Simulation summary

CaAgAl6 (P4/mmm) by r²SCAN → formation energy from the elements -0.2 eV/atom